Computed values

## YBiGeO$_5$ (space group Pbca, orthorhombic)
r2SCAN results
energy above hull: 0.0 meV/atom
cohesive energy: 5.46 eV/atom
density: 6.62 g/cm³
formation energy with spin-orbit coupling: -2.340 eV/atom

## K$_3$Na$_3$PuI$_8$ (space group R-3m, rhombohedral)
r2SCAN+U results
energy above hull: 11 meV/atom
density: 3.86 g/cm³

## Tl2USnS4 (space group P2/m)
r2SCAN+rVV10 results
energy above hull: 26 meV/atom
cohesive energy: 4.28 eV/atom
density: 6.93 g/cm³

## Pb$_2$ReF$_8$ (space group P-1, triclinic)
r2SCAN+rVV10 results
energy above hull: 0.0 meV/atom
cohesive energy: 4.44 eV/atom
density: 8.07 g/cm³
formation energy with spin-orbit coupling: -2.433 eV/atom